DFT results

At the rev-vdW-DF2 level, SbB₃N₄ [Pmm2] shows a unit cell volume (Z = 1) of 106.6 Å³.

According to r2SCAN+rVV10, orthorhombic potassium fluoborate has a unit cell volume (Z = 4) of 310.3 Å³ and a volume per atom of 12.93 Å³.

At the DFT (r2SCAN) level, CuAuAl2Te4 [I-42m] shows a unit cell volume (16 atoms) of 457.6 Å³.

According to HSEsol, InNaK₂As₂ [Ibam] has a unit cell volume of 686.9 Å³ and a number of formula units Z of 4.

At the r2SCAN+rVV10 level, AuYBaTe₂S [Cmcm] shows a unit cell volume of 686.9 Å³ and a number of atoms in the cell of 24.

According to DFT (r2SCAN), Ga₂InAs₃ [Imm2] has a unit cell volume (Z = 2) of 294.5 Å³.

At the CHGNet 0.3.0 (machine-learned potential) level, HfCdAs₂O₈ [I4̄m2] shows a unit cell volume (Z = 2) of 302.4 Å³.

According to MACE-MPA-0 (machine-learned potential), trigonal Te [P3221] (remark: doubtful) has a unit cell volume of 97.84 Å³ and a number of atoms in the cell of 3.

According to SevenNet-0 (machine-learned potential), ZnBa₂S₃ [P6̄] has a unit cell volume (6 atoms) of 226.1 Å³.

At the r2SCAN+rVV10 level, monoclinic dicopper tin trisulfide shows a unit cell volume of 473.3 Å³ and a number of formula units Z of 4.

According to vdW-DF-C09, epsilon-FeSi-type nickel monosilicide has a unit cell volume (8 atoms) of 90.41 Å³ and a volume per atom of 11.30 Å³.

At the DFT (r2SCAN) level, BeSiP₂ [I4̄2d] shows a unit cell volume (16 atoms) of 267.0 Å³.

According to DFT (r2SCAN), MnAg4Au4 [I4/mmm] has a unit cell volume of 310.1 Å³ and a number of atoms in the cell of 18.

At the DFT (r2SCAN) level, FeZn₃TeSe₃ [Pmm2] shows a unit cell volume (8 atoms) of 193.0 Å³ and a volume per atom of 24.12 Å³.

According to DFT (r2SCAN), LaRu3Si2 [Cccm] has a unit cell volume (24 atoms) of 396.5 Å³.

According to DFT-PBEsol, InSc₂YN₄ [Pmm2] has a unit cell volume of 98.74 Å³, a number of atoms in the cell of 8 and a volume per atom of 12.34 Å³.

According to DFT (r2SCAN), Ca2GaAlO5 [Ima2] has a unit cell volume (Z = 4) of 415.4 Å³ and a volume per atom of 11.54 Å³.

At the MACE-MPA-0 (machine-learned potential) level, GaSc₅N₆ [P2/m] shows a unit cell volume (12 atoms) of 134.6 Å³.

According to DFT-PBEsol, Ga₂InAl₅P₂As₆ [Cm] has a unit cell volume of 730.2 Å³, a number of formula units Z of 2 and a volume per atom of 22.82 Å³.

According to DFT (r2SCAN), BeNdRbF₆ [P2₁/m] has a unit cell volume (18 atoms) of 264.6 Å³ and a volume per atom of 14.70 Å³.

According to DFT (r2SCAN), RuTiSi [Pnma] has a unit cell volume of 173.0 Å³ and a number of formula units Z of 4.

At the hybrid DFT (HSE06) level, BaPdLiIn [R3m] shows a unit cell volume (hexagonal axes) of 336.2 Å³ and a number of formula units Z of 3.

According to AM05, galena (lead sulphide) has a unit cell volume (Z = 4) of 207.7 Å³.

At the PET-OMat-S (machine-learned potential) level, MnMgO₃ [I4/mcm] shows a unit cell volume of 198.2 Å³ and a number of atoms in the cell of 20.

According to PET-OMAD-S (machine-learned potential), In₃Ag [Pmmn] (remark: doubtful: it relaxed to a cell whose proportions differ from the given one's by over 8%) has a unit cell volume of 182.0 Å³ and a number of formula units Z of 2.

At the hybrid DFT (HSE06) level, NbPS [Immm] shows a unit cell volume of 192.2 Å³ and a number of atoms in the cell of 12.

According to DFT (r2SCAN), TlLa₂Mo₂O₁₂As [C2/c] has a unit cell volume (Z = 4) of 1056 Å³.

According to MACE-MPA-0 (machine-learned potential), NiRu₂ [P3̄m1] has a unit cell volume (3 atoms) of 39.46 Å³.

At the DFT-PBEsol level, WTiHfN₃ [P3m1] shows a unit cell volume of 61.15 Å³ and a number of formula units Z of 1.

According to DFT-PBEsol, Pd3CuIn [C2/c] has a unit cell volume (20 atoms) of 297.9 Å³.

According to DFT-PBE, Sn₂STe [P4/mmm] has a unit cell volume of 116.9 Å³ and a number of formula units Z of 1.

At the r2SCAN+rVV10 level, AlRbS₂ [I4̄2d] shows a unit cell volume of 414.9 Å³ and a number of atoms in the cell of 16.